{"formula": "hexagonal CeOCl2", "sg": "P63/mmc", "xc": "HSE06+D3", "unit cell volume (8 atoms) [Å³]": 162.0}
{"formula": "orthorhombic Au2GaAlO4", "sg": "Pmma", "xc": "BLYP+D3", "unit cell volume [Å³]": 194.3, "number of formula units Z": 2}
{"formula": "monoclinic Ag2MnCr2S6", "sg": "C2/m", "xc": "PET-OMat-S (machine-learned potential)", "unit cell volume (Z = 2) [Å³]": 455.5, "volume per atom [Å³]": 20.71}
{"formula": "Ca3Mg3In2Ga", "sg": "P-62m", "xc": "PET-OMat-S (machine-learned potential)", "unit cell volume [Å³]": 240.1, "number of formula units Z": 1, "volume per atom [Å³]": 26.68}
{"formula": "hexagonal NaAlAsH", "sg": "P63mc", "xc": "GGA-PBEsol", "unit cell volume (Z = 2) [Å³]": 148.0}
{"formula": "orthorhombic Al2SSe2", "sg": "Immm", "xc": "GGA-PBEsol", "unit cell volume [Å³]": 196.3, "number of atoms in the cell": 10}
{"formula": "cubic AlB3As4", "sg": "P-43m", "xc": "revTPSS", "unit cell volume [Å³]": 128.0, "number of formula units Z": 1}
{"formula": "tetragonal La2TiO2N2", "sg": "I4/mmm", "xc": "r2SCANh", "unit cell volume (Z = 2) [Å³]": 195.7}
{"formula": "orthorhombic PbSnSSe", "sg": "Pmm2", "xc": "DFT-LDA", "unit cell volume (Z = 1) [Å³]": 101.9, "volume per atom [Å³]": 25.47}
{"formula": "NiCuTe", "sg": "F-43m", "xc": "GGA-PBEsol", "unit cell volume (Z = 4) [Å³]": 193.7}
{"formula": "orthorhombic Cu2FeSnS4", "sg": "Fmm2", "xc": "PET-OMat-S (machine-learned potential)", "unit cell volume (Z = 4) [Å³]": 638.6, "volume per atom [Å³]": 19.96}
{"formula": "triclinic LiBaMg2AlSi3O10F2", "sg": "P1", "xc": "r²SCAN", "unit cell volume [Å³]": 237.6, "number of formula units Z": 1, "volume per atom [Å³]": 11.88}